Simulation summary

compound & symmetry & method & result \\
\hline
TlSrPSe$_4$ & P2$_1$/m & r2SCAN+rVV10 & P–Se nearest-neighbor distance 2.19 Å; Sr–Se nearest-neighbor distance 3.09 Å; Tl–Se nearest-neighbor distance 3.26 Å \\
C$_{22}$H$_{20}$F$_4$I$_2$N$_4$O$_2$ & P$\bar{1}$ & r2SCAN+rVV10 & H–N nearest-neighbor distance 1.02 Å; C–H nearest-neighbor distance 1.08 Å; C–O nearest-neighbor distance 1.24 Å; C–N nearest-neighbor distance 1.33 Å; C–F nearest-neighbor distance 1.34 Å; smallest carbon–carbon separation d$_{min}$ 1.39 Å \\
BaMg$_3$Zn & P6$_3$/mmc & DFT-r2SCAN & Mg–Zn nearest-neighbor distance 2.73 Å; Ba–Mg nearest-neighbor distance 3.62 Å \\
NaZnVO$_4$ & I$\bar{4}$ & DFT-r2SCAN & V–O nearest-neighbor distance 1.71 Å; Zn–O nearest-neighbor distance 1.94 Å; Na–O nearest-neighbor distance 2.34 Å \\